Calculated properties

K5Cu2Cd4W4Te8Cl15 (R3); r²SCAN+rVV10; volume: 25.8 Å³/atom
tetragonal CuZn2MnS4 (I-42m, tetragonal); r2SCAN meta-GGA; net moment: 0.50 μB/atom